{"compound": "IrGeAs", "space_group": "Pmn21, No. 31", "method": "DFT (r2SCAN)", "dω/dP of the highest-frequency Γ-point mode [cm⁻¹ per GPa]": 2.48, "mode Grüneisen parameter γi for the highest zone-centre optical mode": 1.35, "pressure coefficient of the highest-frequency Raman mode [cm⁻¹ per GPa]": 2.48, "minimum Grüneisen parameter of zone-center modes above 50 cm⁻¹": 0.28, "B (hydrostatic compression) [GPa]": 165, "highest zone-centre vibrational wavenumber excluding the longitudinal-optical (LO) shift [1/cm]": 301}